## SrPdP (P213)
DFT-PBEsol results
unit cell volume: 257.8 Å³
number of formula units Z: 4

## Mg3ZrTa2Zn3Sn3 (P-1)
DFT-HSE06 results
unit cell volume (12 atoms): 223.0 Å³

## Lu2ZrIn (P4/mmm, No. 123)
DFT-HSE06 results
unit cell volume (Z = 1): 103.4 Å³
volume per atom: 25.86 Å³

## ordered YSc0.5Ga0.5N2 (R-3m, No. 166)
PET-OMAD-S (machine-learned potential) results
unit cell volume (hexagonal axes, 24 atoms): 293.6 Å³
volume per atom: 12.23 Å³

## OsBrCl6 (C2/c, No. 15)
r²SCAN+rVV10 results
unit cell volume: 899.5 Å³
number of formula units Z: 4

## MnGeS2 (C2/m, No. 12)
MACE-MPA-0 (machine-learned potential) results
unit cell volume (Z = 2): 151.8 Å³
volume per atom: 18.97 Å³

## Ag3In2Sb2 (P-1, No. 2)
DFT-PBEsol results
remark: doubtful: the cells may differ in a second way, such as a distortion that only some of them made, so their differences needn't come from the stated change
unit cell volume: 162.9 Å³
number of atoms in the cell: 7
volume per atom: 23.27 Å³

## Sr2Cu5Al5 (Amm2)
DFT-r2SCAN results
unit cell volume (Z = 2): 438.7 Å³